DFT results

r²SCAN+rVV10 and HSE06 run on NbP2Se6 (P1, triclinic) finished: electronic contribution to the dielectric constant = 8.39, ionic dielectric constant = 4.57, real part of the refractive index = 2.90, birefringence = 0.656, reflectivity below the band gap = 0.237, electronic polarizability αe = 39.2 Å³ per formula unit
r²SCAN and HSE06 run on RuP3O9 (P-1, triclinic) finished: electronic contribution to the dielectric constant = 2.66, ionic dielectric constant = 2.15, real part of the refractive index = 1.63, birefringence = 0.110, reflectivity below the band gap = 0.057, electronic polarizability αe = 15.5 Å³ per formula unit
HSE06 run on CrW3(PO4)6 (P1) finished: electronic contribution to the dielectric constant = 3.34, real part of the refractive index = 1.83, birefringence = 0.034, reflectivity below the band gap = 0.086, electronic polarizability αe = 48.4 Å³ per formula unit
r²SCAN run on Ag2In2GeS6 (Cc, monoclinic) finished: electronic contribution to the dielectric constant = 6.00, ionic dielectric constant = 4.16, real part of the refractive index = 2.45, birefringence = 0.078, reflectivity below the band gap = 0.177, electronic polarizability αe = 38.8 Å³ per formula unit
HSE06 run on PbAlO(BO3) (Pnma) finished: electronic contribution to the dielectric constant = 3.82, real part of the refractive index = 1.95, birefringence = 0.100, reflectivity below the band gap = 0.104, electronic polarizability αe = 9.39 Å³ per formula unit
HSE06 run on ferric titanate (C2/c, monoclinic) finished: electronic contribution to the dielectric constant = 5.81, real part of the refractive index = 2.41, birefringence = 0.129, reflectivity below the band gap = 0.171, electronic polarizability αe = 12.3 Å³ per formula unit [experiment: Fe2TiO5 (pseudobrookite, Cmcm): refractive index 2.39 (at 589 nm)]
r²SCAN run on Ag2HgGeS4 (I-42m, tetragonal) finished: electronic contribution to the dielectric constant = 7.87, ionic dielectric constant = 6.21, real part of the refractive index = 2.81, birefringence = 0.071, reflectivity below the band gap = 0.225, electronic polarizability αe = 30.8 Å³ per formula unit
r²SCAN run on CsNaTiF6 (Pbcm, orthorhombic) finished: electronic contribution to the dielectric constant = 2.18, ionic dielectric constant = 5.72, real part of the refractive index = 1.48, birefringence = 0.009, reflectivity below the band gap = 0.037, electronic polarizability αe = 10.1 Å³ per formula unit
HSE06 run on CoAsO4 (I4_1md, tetragonal) finished: electronic contribution to the dielectric constant = 5.23, real part of the refractive index = 2.29, birefringence = 0.199, reflectivity below the band gap = 0.153, electronic polarizability αe = 7.50 Å³ per formula unit
HSE06 run on CaCl2·6H2O (P321) finished: electronic contribution to the dielectric constant = 2.38, real part of the refractive index = 1.54, birefringence = 0.053, reflectivity below the band gap = 0.045, electronic polarizability αe = 15.2 Å³ per formula unit [experiment: refractive index 1.5504 (single crystal, at 589 nm, in the basal plane)]
HSE06 run on Cs2KMn(CN)6 (P21/c) finished: electronic contribution to the dielectric constant = 2.31, real part of the refractive index = 1.52, birefringence = 0.018, reflectivity below the band gap = 0.043, electronic polarizability αe = 25.7 Å³ per formula unit
HSE06 run on diboron trisulfide (P2_1/c, monoclinic) finished: electronic contribution to the dielectric constant = 4.28, real part of the refractive index = 2.07, birefringence = 0.619, reflectivity below the band gap = 0.121, electronic polarizability αe = 12.3 Å³ per formula unit
HSE06 run on Ca(SCN)2·2H2O (Pnma, orthorhombic) finished: electronic contribution to the dielectric constant = 2.82, real part of the refractive index = 1.68, birefringence = 0.256, reflectivity below the band gap = 0.064, electronic polarizability αe = 15.9 Å³ per formula unit
HSE06 run on Ba2VO4 (Pnma, orthorhombic) finished: electronic contribution to the dielectric constant = 3.75, real part of the refractive index = 1.94, birefringence = 0.071, reflectivity below the band gap = 0.102, electronic polarizability αe = 13.7 Å³ per formula unit
HSE06 run on SrCuSbS3 (P2_1/m, monoclinic) finished: electronic contribution to the dielectric constant = 7.80, real part of the refractive index = 2.79, birefringence = 0.510, reflectivity below the band gap = 0.223, electronic polarizability αe = 22.8 Å³ per formula unit
HSE06 run on KAsO3 (P-1) finished: electronic contribution to the dielectric constant = 2.34, real part of the refractive index = 1.53, birefringence = 0.040, reflectivity below the band gap = 0.044, electronic polarizability αe = 6.49 Å³ per formula unit